First-principles data

wurtzite BP in P63mc, (11-20) surface, ending in BP over BP | r2SCAN | computed surface band gap 0.62 eV
Cd2SrK2Se4 in C2/m | r2SCAN+rVV10 | energy spacing of the two uppermost valence bands 0.14 eV
Ti3C2O in C2/m | r2SCAN | elastic tensor component C46 4.5 GPa
PtWS2Se2 in C2/m | r2SCAN+rVV10 (remark: without LO-TO splitting) | highest phonon wavenumber at q = 0 (without LO–TO splitting) 322 cm^-1